Calculated properties

Mn₃Ga₂Al (Cmmm) was studied in r2SCAN meta-GGA, where its net moment equals 0.00 μB/formula unit.

Within BLYP, MnFeCoNi₅ (Pmm2) (remark: another spin order may be lower) is found to have a net magnetic moment of 10.21 μB/formula unit.

TiMnPb (P6₃/mmc) was studied in MS-PBEl (remark: doubtful; another spin order may be lower), where its total magnetic moment equals 1.98 μB per formula unit.

Na₃SbTe₃ (P2₁3) was studied in r²SCANh, where its net magnetic moment equals 0.00 μB per formula unit.

Within r2SCAN meta-GGA, Sc₈GaS₄ (I4/m) is found to have a total spin moment of 0.00 μB/formula unit.

Within SCAN+rVV10, MnSnGe (I4mm) (remark: another spin order may be lower) is found to have a total magnetic moment per formula unit of 2.98 μB.

ZnAl₂P₄ (Pna2₁) was studied in r2SCAN meta-GGA, where its net moment per formula unit equals 0.00 μB.

Sr₂Pd₂NiBi₄ (I4/mmm) was studied in DFT (PBE), where its total magnetic moment per formula unit equals 0.00 μB.

Within optB86b-vdW, CoPS₃ (C2/m) is found to have a total spin moment per formula unit of 0.00 μB.

Within DFT-LDA, Ru₃NbN₄ (Pm-3m) (remark: doubtful) is found to have a total spin moment of 0.00 μB/formula unit.

MnBr₂ (C2/m) was studied in LDA (VWN), where its total spin moment equals 0.00 μB per formula unit.

Pb₂MnO₃ (Immm) was studied in DFT (PBEsol) (remark: not the ground state), where its magnetic moment per formula unit equals 3.31 μB.